DFT results

## Cd2As3P (C2)
r2SCAN+rVV10 results
conventional cell volume (12 atoms): 289.6 Å³

## Fe2Pd6Cu (Fmmm, #69)
EAM (force field) results
conventional cell volume: 497.5 Å³
number of atoms in the cell: 36
volume per atom: 13.82 Å³